First-principles data

Within r2SCAN+rVV10, the F4̄3m ZnTe (110)/Fm3̄m CaO (100) interface, lattice match 2 is found to have a work of separation of 0.339 J/m², a shortest distance across of 1.93 Å and an interface dipole of 1.21 eV.
BaCaPdZn (R3m) was studied in r2SCAN+rVV10, where its quadrupole coupling size (Ca) equals 0.514 MHz, its highest NQR line (Ca) equals 0.110 MHz, its field gradient Vzz (Pd) equals 5.97 ×10²¹ V/m², its field gradient's asymmetry (Pd) equals 0.00, its quadrupole coupling size (Pd) equals 95.2 MHz and its highest NQR line (Pd) equals 28.6 MHz.